Calculated properties

r2SCAN meta-GGA run on Ti6CoSn2 (P-62m) finished: energy above hull = 36 meV/atom, cohesive energy = 4.71 eV/atom, states at Fermi level = 0.51 per eV per atom, unenhanced Sommerfeld coefficient = 10.80 mJ/(mol K²), density = 6.15 g/cm³, formation energy with spin-orbit coupling = -0.335 eV/atom
r2SCAN+rVV10 run on Sc3Sb2Te (P63/mmc, #194) finished: energy above hull = 0.0 meV/atom, cohesive energy = 4.70 eV/atom, states at Fermi level = 0.37 per eV per atom, unenhanced Sommerfeld coefficient = 5.22 mJ/(mol K²), density = 5.55 g/cm³, formation energy with spin-orbit coupling = -1.238 eV/atom
r2SCAN+rVV10 run on amorphous zirconium hafnium tantalum oxide (Zr0.46Hf0.31Ta0.23O2.115) (remark: a learned potential made the glass) finished: vibrational entropy at 300 K = 2.35 k_B per atom, zero-point energy = 69.3 meV/atom
r2SCAN meta-GGA run on SnGa3Pt2Sc2 (Cm, #8) finished: energy above hull = 39 meV/atom, cohesive energy = 4.78 eV/atom, states at Fermi level = 0.25 per eV per atom, unenhanced Sommerfeld coefficient = 4.72 mJ/(mol K²), density = 9.43 g/cm³, formation energy with spin-orbit coupling = -0.875 eV/atom
r2SCAN meta-GGA run on Zr2CaN3 (Immm, #71) finished: energy above hull = 220 meV/atom, cohesive energy = 6.25 eV/atom, states at Fermi level = 0.47 per eV per atom, unenhanced Sommerfeld coefficient = 6.60 mJ/(mol K²), density = 5.06 g/cm³
PET-OMAD-S (machine-learned potential) run on Hf3GeO8 (P-43m, #215) finished: lowest optical phonon at the zone centre (negative if imaginary) = 110.6 cm⁻¹, mean linear thermal expansion coefficient at 300 K = 6.468 10⁻⁶/K, mean Grüneisen parameter at 300 K = 1.584, heat capacity at constant pressure at 300 K = 225.0 J/(mol K), entropy at 298.15 K = 219.0 J/(mol K)
PBEsol+DMFT run on D022 VPt3 (I4/mmm), -0.75% biaxial strain in the (100) plane finished: electronic heat capacity coefficient γ = 16.096 mJ/(mol K²)
r2SCAN+rVV10 run on tungsten difluoride dioxide (WO2F2) (Cmcm, #63) finished: vibrational entropy (50 K) = 9.0 J/(mol K), vibrational entropy (100 K) = 29.5 J/(mol K), vibrational entropy (200 K) = 71.0 J/(mol K), vibrational entropy (298 K) = 104.5 J/(mol K), vibrational entropy (600 K) = 177.5 J/(mol K), vibrational entropy (1000 K) = 237.5 J/(mol K)
r2SCAN meta-GGA run on AlCuZr (Imm2, #44) finished: energy above hull = 48 meV/atom, cohesive energy = 4.82 eV/atom, states at Fermi level = 0.57 per eV per atom, unenhanced Sommerfeld coefficient = 4.05 mJ/(mol K²), density = 6.00 g/cm³
harmonic phonons (r2SCAN+U, with PBEsol+U's Born charges) run on popovite (Cu5O10As2) finished: ratio of the lowest phonon gap's upper edge to its lower (1 if there is no gap) by r2SCAN+U = 1.03, zero-point energy by r2SCAN+U = 69.1 meV per atom, vibrational entropy at 298 K by r2SCAN+U = 350 J/(mol K), harmonic heat capacity at 298 K by r2SCAN+U = 318 J/(mol K)
r2SCAN meta-GGA run on PtCo2 (Pnma, #62) finished: energy above hull = 40 meV/atom, cohesive energy = 5.13 eV/atom, states at Fermi level = 0.74 per eV per atom, unenhanced Sommerfeld coefficient = 5.25 mJ/(mol K²), density = 13.82 g/cm³, formation energy with spin-orbit coupling = -0.077 eV/atom
r2SCAN+U run on V5O12 (C2, #5) finished: vibrational entropy (50 K) = 36 J/(mol K), vibrational entropy (100 K) = 99 J/(mol K), vibrational entropy (200 K) = 230 J/(mol K), vibrational entropy (298 K) = 338 J/(mol K), vibrational entropy (600 K) = 581 J/(mol K), vibrational entropy (1000 K) = 782 J/(mol K)